DFT results

Crystal, Space group, Theory, Result
ordered Zr0.25Ti0.75O2, "Cm, #8", rigid-ion Morse (force field), unit cell volume (24 atoms) 309.2 Å³
sodium magnesium tin selenide Na2MgSnSe4, "I-4, #82", PBEsol, volume of the unit cell 458.6 Å³; number of formula units Z 2
CdZr3N, Cmcm, MACE-MPA-0 (machine-learned potential), unit cell volume 367.7 Å³; number of formula units Z 4
lanthanum copper magnesium sulfide LaCuMgS3, "Cmcm, #63", r2SCAN, unit cell volume 463.4 Å³; number of atoms in the cell 24; volume per atom 19.31 Å³
ordered CoGe0.5Si0.5, "P21/m, #11", PET-OMat-S (machine-learned potential), cell volume (8 atoms) 100.1 Å³
Bi2Ge2Te5, "P3m1, #156", r²SCAN+D4, unit cell volume (9 atoms) 283.8 Å³
TaSrNO2, "Pmm2, #25", PBEsol, cell volume (5 atoms) 65.27 Å³
TiAs2S6, R3, rVV10, "unit cell volume (hexagonal axes, Z = 3) 658.2 Å³; volume per atom 24.38 Å³"